Simulation summary

| compound | symmetry | system | functional | maximum power factor per unit relaxation time (PF/τ) at room temperature [×10¹⁰ W/(m K² s)] | maximum power factor per unit relaxation time (PF/τ) at 600 K [×10¹⁰ W/(m K² s)] | maximum power factor per unit relaxation time (PF/τ) at 900 K [×10¹⁰ W/(m K² s)] |
|---|---|---|---|---|---|---|
| BaAu<sub>2</sub>SiSe<sub>3</sub>S | P1 | holes | HSE06+SOC | 3.3 | 8.6 | 14 |